Calculated properties

We ran r²SCAN on NiWO4 [P2/c] (+1% biaxial strain in the (010) plane) and found that its longest O bond length in the first coordination shell is 2.117 Å and its strain along the (010) plane normal is -0.906 %.